Calculated properties

[r2SCAN+rVV10] hexagonal gallium nitride (11-20)/orthorhombic calcium manganite (010): work of separation = 3.31 J/m², shortest distance across = 1.92 Å, interface dipole = -1.15 eV
[r2SCAN+rVV10] tetragonal zinc germanium phosphide (110)/cubic gallium phosphide (110): work of separation = 2.04 J/m², shortest distance across = 2.33 Å, interface dipole = 0.0729 eV
[r2SCAN+rVV10] hexagonal lead iodide (0001) [4H polytype]/hexagonal tungsten diselenide (0001): work of separation = 0.231 J/m², shortest distance across = 3.75 Å, interface dipole = -0.0266 eV
[r2SCAN+rVV10] nickel(001) coating on Sr-terminated strontium zirconate (101) (remark: this method failed a lab check: a work of adhesion's change between two substrates): work of separation = 1.49 J/m², work of adhesion (at most twice the metal's surface energy) = 1.49 J/m², contact angle = 119 degrees
[r2SCAN+rVV10] hexagonal zinc sulfide (10-10) [4H polytype]/monoclinic indium tantalate (11-1): work of separation = 0.803 J/m², shortest distance across = 1.94 Å, interface dipole = 0.308 eV
[r2SCAN+rVV10] Pm-3m BaNbO3(110) on Pnma TiSi(001): work of separation = 1.32 J/m², shortest distance across = 1.72 Å, contact potential = -0.802 eV
[r2SCAN+rVV10] tetragonal niobium tetratelluride (100)/hexagonal zirconium(10-10): work of separation = 2.49 J/m², shortest distance across = 2.76 Å, contact potential = 1.01 eV
[r2SCAN+rVV10] R-3c InF3(01-12) on R-3 CaSnF6(01-12): work of separation = 1.24 J/m², shortest distance across = 2.13 Å, interface dipole = -0.561 eV
[r2SCAN+rVV10] rhombohedral B13C2(01-15)/rhombohedral trinickel diselenide (10-11): work of separation = 1.83 J/m², shortest distance across = 1.98 Å, contact potential = 0.76 eV
[r2SCAN+rVV10] tetragonal Sr4P2O(001)/hexagonal zinc oxide (10-10): work of separation = 1.54 J/m², shortest distance across = 2.22 Å, interface dipole = -1.09 eV
[r2SCAN+rVV10] Pm-3m SrMg(111) on Fm-3m Rh2P(111): work of separation = 2.31 J/m², shortest distance across = 2.62 Å, contact potential = -1.65 eV
[r2SCAN+rVV10] orthorhombic palladium disulfide (001)/tetragonal bismuth oxychloride (001): work of separation = 0.38 J/m², shortest distance across = 3.33 Å, interface dipole = -0.17 eV
[r2SCAN+rVV10] cubic sodium sulfide (110)/monoclinic PbTi3O7(100), lattice match 3: work of separation = 0.565 J/m², shortest distance across = 2.16 Å, interface dipole = 0.143 eV
[r2SCAN+rVV10] fcc platinum(100)/cubic BaMoO3(100): work of separation = 2.33 J/m², shortest distance across = 2.19 Å, contact potential = 2.53 eV
[r2SCAN+rVV10] tetragonal iron platinum (100)/orthorhombic sodium tetrafluoroaluminate (010) (remark: this method failed a lab check: work of separation): work of separation = 0.588 J/m²
[r2SCAN+rVV10] I-42d AgInTe2(001) on I4/mmm SnF4(001): work of separation = 0.10 J/m², shortest distance across = 3.20 Å, interface dipole = -1.33 eV
[r2SCAN+rVV10] bcc radium(100)/α-W(100), lattice match 3: work of separation = 1.46 J/m², shortest distance across = 3.08 Å, contact potential = -2.08 eV
[r2SCAN+rVV10] rhombohedral SnSb2Te4(0001)/cubic germanium telluride (111): work of separation = 0.494 J/m², shortest distance across = 3.14 Å, interface dipole = -0.135 eV
[r2SCAN+rVV10] cubic Pd3Sn(100)/orthorhombic YCuS2(100) (remark: this method failed a lab check: work of separation): work of separation = 1.68 J/m²
[r2SCAN+rVV10] zinc-blende zinc telluride (110)/tetragonal silver aluminum selenide (101): work of separation = 0.26 J/m², shortest distance across = 2.45 Å, interface dipole = -0.37 eV
[r2SCAN+rVV10] cubic strontium oxide (100)/cubic aluminum arsenide (100): work of separation = 1.31 J/m², shortest distance across = 1.78 Å, interface dipole = -3.70 eV
[r2SCAN+rVV10] tetragonal titanium aluminide (101)/hexagonal Nb2AlC(0001): work of separation = 4.52 J/m², shortest distance across = 2.66 Å, contact potential = -0.41 eV
[r2SCAN+rVV10] cubic lithium bromide (110)/rhombohedral barium titanate (11-20), lattice match 2: work of separation = 1.23 J/m², shortest distance across = 1.79 Å, interface dipole = -0.0453 eV
[r2SCAN+rVV10] cubic barium oxide (100)/cubic barium fluoride (111): work of separation = 0.481 J/m², shortest distance across = 2.69 Å, interface dipole = -0.472 eV